Simulation summary

Calculations on the tetragonal SmSF(001)/t-ZrO2(001) heterointerface with r2SCAN+rVV10 with HSE06 band edges (remark: 4f levels left out) yield a barrier height for holes going from SmSF to ZrO2 of 2.22 eV and a barrier height for electrons going from ZrO2 to SmSF of -1.43 eV.

Calculations on the NaCl-type LiI(100)/cubic LuNiSb(110) heterointerface with r2SCAN+rVV10 with HSE06 band edges yield a barrier height for holes going from LiI to LuNiSb of -4.05 eV and a barrier height for electrons going from LuNiSb to LiI of 0.566 eV.

With r2SCAN+rVV10 with HSE06 band edges, we obtain for the 6H SiC(0001)B/zircon-type CaCrO4(110) heterointerface a barrier height for holes going from SiC to CaCrO4 of 2.45 eV and a barrier height for electrons going from CaCrO4 to SiC of 1.81 eV.

Calculations on the C54 RuAl2(001)/orthorhombic KO(111) heterointerface with r2SCAN+rVV10 with HSE06 band edges yield a barrier height for holes going from RuAl2 to KO of 1.18 eV and a barrier height for electrons going from KO to RuAl2 of -2.47 eV.

Calculations on the rhombohedral Sb2Te3(0001)/trigonal ZrS2(0001) heterointerface with r2SCAN+rVV10 with HSE06 band edges yield a barrier height for holes going from Sb2Te3 to ZrS2 of 1.45 eV and a barrier height for electrons going from ZrS2 to Sb2Te3 of -0.00761 eV.

Calculations on the SiO2(100) (P41212)/tetragonal InGaAs2(100) [zincblende (110)] heterointerface with r2SCAN+rVV10 with HSE06 band edges yield a barrier height for holes going from SiO2 to InGaAs2 of -3.52 eV and a barrier height for electrons going from InGaAs2 to SiO2 of 3.48 eV.

With r2SCAN+rVV10 with HSE06 band edges, we obtain for the cubic KMgF3(100)/tetragonal Ba3TiS5(001) heterointerface a barrier height for holes going from KMgF3 to Ba3TiS5 of -6.07 eV and a barrier height for electrons going from Ba3TiS5 to KMgF3 of 1.52 eV.

With r2SCAN+rVV10 with HSE06 band edges, we obtain for R-3m Ba3V2O8(0001) on R-3c AlF3(10-11) a barrier height for holes going from Ba3V2O8 to AlF3 of 8.33 eV and a barrier height for electrons going from AlF3 to Ba3V2O8 of 2.93 eV.